Compound	Space group	Functional	Remark	Result
MoWNbS6	Cm, no. 8	rVV10	-	volume of the unit cell 340.1 Å³; number of atoms in the cell 18
ZnSn2PbSe4	Pmm2, no. 25	SevenNet-0 (machine-learned potential)	-	volume of the unit cell 215.6 Å³; number of formula units Z 1
InKSe2	C2/c, no. 15	PBE0	-	volume of the unit cell 2083 Å³; number of atoms in the cell 64
In3CuCo4	P3m1, no. 156	DFT (r2SCAN)	-	volume of the unit cell 124.3 Å³; number of atoms in the cell 8; volume per atom 15.54 Å³
Al2RhPt	I-4m2, no. 119	DFT-PBEsol	-	volume of the unit cell (Z = 2) 111.9 Å³; volume per atom 13.99 Å³
Zn3GeS2Se2	Cmmm, no. 65	DFT (r2SCAN)	-	volume of the unit cell 292.8 Å³; number of atoms in the cell 16
InPt2U	Fm-3m, no. 225	DFT-PBEsol	not the ground state	volume of the unit cell 306.2 Å³; number of formula units Z 4
VScO4	Cmcm, no. 63	DFT (r2SCAN)	-	volume of the unit cell 314.3 Å³; number of formula units Z 4; volume per atom 13.10 Å³
Ti2Ge	I4/mcm	HSEsol	-	volume of the unit cell (12 atoms) 186.9 Å³
GaSc4N5	I4/m, no. 87	DFT-PBEsol	-	volume of the unit cell 218.1 Å³; number of formula units Z 2; volume per atom 10.91 Å³
PbSrF6	R-3, no. 148	SevenNet-l3i5 (machine-learned potential)	-	volume of the unit cell (hexagonal axes, Z = 3) 346.6 Å³
HfTiRh2Si2	Pmn21	TM	-	volume of the unit cell 178.2 Å³; number of atoms in the cell 12; volume per atom 14.85 Å³